Computed values

PbCaTi2O6 (I-42m) / r2SCAN / unit-cell volume 234.1 Å³ / number of formula units Z 2 / volume per atom 11.71 Å³
WMoSi4 (P4/mmm) / r2SCAN / unit-cell volume 80.34 Å³ / number of atoms in the cell 6
Ta3CrMo2Co3Pt3 (P-1) / r2SCAN (remark: doubtful) / unit-cell volume 175.1 Å³ / number of formula units Z 1 / volume per atom 14.59 Å³
lead orthosilicate (I4/mmm) / MACE-MPA-0 (machine-learned potential) / unit-cell volume 189.4 Å³ / number of formula units Z 2
trigonal Se (P3221) / LDA / unit-cell volume 69.03 Å³ / number of atoms in the cell 3
Pd8Ge2Sb (C2/m) / r2SCAN / unit-cell volume 346.3 Å³ / number of atoms in the cell 22
RuAlSi2P5 (P1) / r2SCAN / unit-cell volume 152.9 Å³ / number of atoms in the cell 9 / volume per atom 16.99 Å³
ZrBi2Sb (Cmc2_1) / r2SCAN / unit-cell volume (Z = 4) 434.2 Å³
In5Ga3P8 (C2/m) / PBEsol / unit-cell volume 603.4 Å³ / number of formula units Z 2 / volume per atom 18.86 Å³
Li5Zn4 (P-3m1) / PBEsol / unit-cell volume (Z = 1) 128.4 Å³
D022 niobium trialuminide / revPBE+D3 / unit-cell volume (Z = 2) 121.0 Å³
Ti4RuFe3 (I4/mmm) / r2SCAN / unit-cell volume (Z = 4) 422.2 Å³ / volume per atom 13.19 Å³